Calculated properties

DFT-r2SCAN gives Fe1 Ni4 Y1 [Cmmm] an energy above hull (E_hull) of 0.0 meV per atom, a cohesive energy per atom of 4.85 eV/atom, a DOS at the Fermi level of 0.49 per eV per atom, a bare electronic specific heat coefficient γ of 6.90 mJ/(mol K²) and a density ρ of 7.71 g/cm3.
DFT-r2SCAN gives Ba2 Ga1 Zn3 [Fmmm] an energy above hull (E_hull) of 47 meV per atom, a cohesive energy per atom of 2.17 eV/atom, a DOS at the Fermi level of 0.92 per eV per atom, a bare electronic specific heat coefficient γ of 13.02 mJ/(mol K²) and a density ρ of 5.22 g/cm3.
DFT-r2SCAN predicts that Au2 Mg1 Pd1 [I-4m2] has an energy above hull (E_hull) of 33 meV per atom, a cohesive energy per atom of 3.67 eV/atom, a DOS at the Fermi level of 0.23 per eV per atom, a bare electronic specific heat coefficient γ of 2.20 mJ/(mol K²), a density ρ of 13.19 g/cm3 and a heat of formation with spin-orbit effects included of -0.510 eV/atom.
DFT-r2SCAN predicts that PdAg2 [I4/mmm] has an energy above hull (E_hull) of 12 meV per atom, a cohesive energy per atom of 3.34 eV/atom, a DOS at the Fermi level of 0.35 per eV per atom, a bare electronic specific heat coefficient γ of 2.46 mJ/(mol K²) and a density ρ of 10.88 g/cm3.